First-principles data

According to a learned potential, on a structure that the potential relaxed and DFT didn't, RbYMgS₃ (Cmcm) has a volume after relaxation with a machine-learning interatomic potential instead of DFT of 26.21 Å³/atom, a MLIP formation energy (MLIP-relaxed structure, no DFT relaxation) of -1.961 eV/atom and a MLP-predicted formation energy with respect to competing phases for a structure relaxed by the MLP only, without DFT of 72 meV/atom.
According to a learned potential, on a structure that the potential relaxed and DFT didn't, MgHf₃N₄ (Pm3̄m) has a volume after relaxation with a machine-learning interatomic potential instead of DFT of 11.25 Å³/atom, a MLIP formation energy (MLIP-relaxed structure, no DFT relaxation) of -1.799 eV/atom and a MLP-predicted formation energy with respect to competing phases for a structure relaxed by the MLP only, without DFT of -21 meV/atom.